DFT results

[PBEsol] MnPt14Sn (P4/mmm): volume of the unit cell = 242.7 Å³, number of formula units Z = 1, volume per atom = 15.17 Å³
[PBEsol] CsCl-type RuTi: unit cell volume = 28.21 Å³, number of formula units Z = 1
[r²SCAN+rVV10] GaBNAs (P-6m2): conventional cell volume = 64.63 Å³, number of formula units Z = 1
[GFN1-xTB (tight binding)] Ga5P4As (I-4m2): unit cell volume = 455.4 Å³, number of formula units Z = 2, volume per atom = 22.77 Å³
[r²SCAN] Sc2SiTe (I41/amd): conventional cell volume (Z = 4) = 371.4 Å³, volume per atom = 23.21 Å³
[PBE] CsScCl3 (P63/mmc): volume of the conventional unit cell = 303.8 Å³, number of atoms in the cell = 10, volume per atom = 30.38 Å³
[PBEsol, at 300 K with vibrations, on the crystal relaxed again in that] layered LiCoO2 (R-3m): unit cell volume (hexagonal axes, 12 atoms) = 96.48 Å³
[PBEsol] LiCu2TaSe3S (Cm): cell volume (Z = 2) = 379.2 Å³